Calculated properties

We ran r2SCAN on the (001) surface of witherite (BaCO3) in Pnma (ending in Ba over O) and found that its surface energy is 0.57 J/m2.

We ran r2SCAN on Y3NbAl8 in R3m, no. 160 and found that its shear modulus is 78.7 GPa, its Young's modulus is 186 GPa, its Poisson ratio is 0.18, its density is 4.20 g/cm³, its hydrostatic bulk modulus is 97.9 GPa and its universal anisotropy index is 0.05.

We ran PBEsol on Ge7S2SeTe4 in R3m, no. 160 (+1.6% biaxial strain in the (0001) plane) and found that its hole mass (harmonic mean over directions) is 0.096 m_e, its energy relative to the unstrained cell is 3.842 meV/atom and its mean in-plane stress, positive in tension is 1.660 GPa.

When LiZn2InSe4 in I-42m, no. 121 is calculated with HISS (remark: without LO-TO splitting), the highest zone-center phonon frequency is 378 cm-1.

When Sr10RhRu4O20 in I4/m, no. 87 is calculated with r2SCAN, the computed band gap is 0.00 eV.

We ran r2SCAN on GdTa7O19 in P-6c2 (remark: without LO-TO splitting) and found that its highest zone-center phonon frequency is 991 cm-1.

We ran r2SCAN on ScV2Ga4(1 1 2) in I4/mmm, no. 139 and found that its surface energy is 1.62 J/m2.

We ran HSE06+D3 on B3P2S in R-3m, no. 166 and found that its computed band gap is 0.06 eV.

We ran r2SCAN+rVV10 on Ir(001) on BaO(001) (rock salt structure) (remark: this method failed a lab check: a work of adhesion's change between two substrates) and found that its work of separation is 1.38 J/m², its work of adhesion (at most twice the metal's surface energy) is 1.38 J/m² and its contact angle is 128 degrees.

We ran HSE06+SOC on holes in Ba2SrCaTe4 in P2/m, no. 10 and found that its Seebeck coefficient at 900 K (doping 1e+18 per cm³) is 613 μV/K, its Seebeck coefficient at 900 K (doping 1e+19 per cm³) is 416 μV/K, its Seebeck coefficient at 900 K (doping 1e+20 per cm³) is 226 μV/K and its Seebeck coefficient at 900 K (doping 1e+21 per cm³) is 79 μV/K.

When IrPtZn4Ge2 in P-6m2, no. 187 is calculated with r2SCAN, the states at the Fermi level per eV per atom of its element (Ir 5d) is 0.24, the states at the Fermi level per eV per atom of its element (Pt 5d) is 0.13, the states at the Fermi level per eV per atom of its element (Zn 3d) is 0.004, the states at the Fermi level per eV per atom of its element (Ge 4s) is 0.081 and the states at the Fermi level per eV per atom of its element (Ge 4p) is 0.22.

When Tl4CdPu3O12 in Im-3m is calculated with r2SCAN+U, the mean Bader charge (Tl) is 0.79 e, the mean Bader charge (Cd) is 1.41 e, the mean Bader charge (Pu) is 2.69 e and the mean Bader charge (O) is -1.05 e.

When MgZnS2 in P3m1 (+2.4% biaxial strain in the (0001) plane, other dimensions held) is calculated with DD-RSH-CAM, the computed smallest direct gap is 4.128 eV.

We ran HSE06 on electrons trapped by the film itself in amorphous As2Se3 (mean over sites) (remark: this method missed its lab check; a learned potential made the glass) and found that its vertical level above valence band (charge -1 to -2) is 1.61 eV and its vertical level below conduction band (charge -1 to -2) is 0.29 eV.

When SrNi2Te3O8Cl2 in P2_1/c, no. 14 is calculated with r2SCAN+U+rVV10, the energy above hull is 0.0 meV/atom, the density is 4.88 g/cm³ and the formation energy with spin-orbit coupling is -1.513 eV/atom.

When holes in AgGe2As3 in Cc, no. 9 is calculated with r2SCAN+SOC (remark: The undoped crystal's own electrons and holes change the coefficient by 10 μV/K or more up to 10²⁰ per cm³ at 300 K, up to 10²⁰ at 600 K and up to 10²¹ at 900 K, and the second set's often at heavier doping and lower temperature too. Those values, of which some even have their sign reversed, hang on the overlap, and on giving electrons and holes the same relaxation time. r2SCAN can close a real gap. HSE06 gives these bands no gap), the Seebeck coefficient at 900 K (doping 1e+18 per cm³) is -12 μV/K, the Seebeck coefficient at 900 K (doping 1e+19 per cm³) is -10 μV/K, the Seebeck coefficient at 900 K (doping 1e+20 per cm³) is 8 μV/K and the Seebeck coefficient at 900 K (doping 1e+21 per cm³) is 53 μV/K.

We ran r2SCAN+U on Zn2NiSeO6 in R3, no. 146 and found that its volume is 10.0 Å³/atom.

When siderite (FeCO3) is calculated with r2SCAN+D3 (remark: D3 may have made this false; in its own antiferromagnetic order), the net magnetic moment is 0.00 μB/atom.

We ran r2SCAN on WRu3Ga2 in P4/mmm, no. 123 and found that its field gradient Vzz (W) is 15.5 ×10²¹ V/m², its field gradient's asymmetry (W) is 0.00, its field gradient Vzz (Ga) is -0.44 ×10²¹ V/m², its field gradient's asymmetry (Ga) is 0.00, its quadrupole coupling size (Ga) is 1.82 MHz and its highest NQR line (Ga) is 0.912 MHz.

When Ni12Sn3Sb in P4/mmm is calculated with r2SCAN, the electrons per atom (filled shells, Sb 5s) is 1.6, the band centre from the Fermi level (filled shells, Sb 5s) is -11.03 eV, the electrons per atom (filled shells, Sb 5p) is 3.5 and the band centre from the Fermi level (filled shells, Sb 5p) is -5.51 eV.

When the F(S) defect in RuPS in P2_1/c, no. 14 is calculated with r2SCAN with HSE06 band edges, the emission width at 300 K (electron capture at charge +1) is 0.27 eV.

We ran HSE06 on C12H6N4O2Zn in Pc, no. 7 and found that its computed band gap is 3.09 eV.

When Hf3NiAu2Zn3 in P-62m, no. 189 is calculated with r2SCAN, the permittivity at 633 nm (ε1) is 2.1 and the permittivity at 633 nm (ε2) is 26.

When V6SiP in Pm-3 is calculated with r2SCAN, the interband ε2 (3 eV) is 22 and the interband ε2 (5 eV) is 8.9.